Simulation summary

NiPdBi2 (P-3m1)
functional: r2SCAN
reflectivity (450 nm): 61 %
reflectivity (550 nm): 62 %
reflectivity (633 nm): 63 %
reflectivity (650 nm): 64 %

Y2Cu3AgGa4 (P-4m2)
functional: r2SCAN
E_f: -0.46 eV per atom

CaCoGa2 (#166)
functional: r2SCAN
lightness in the CIE L*a*b* color space: 81
a* value: 1
CIE 1976 b* coordinate: 9
chroma (C*ab): 9

La3Mo4O16F (#2), V_O center, on the 2i (0.45, 0.83, 0.0) site
functional: HSE06
remark: further charges may be stable
(2+/+) defect level above the top of the valence band: 3.45 eV
(2+/+) defect level below the bottom of the conduction band: 1.64 eV
(+/0) defect level above the top of the valence band: 3.73 eV
(+/0) defect level below the bottom of the conduction band: 1.36 eV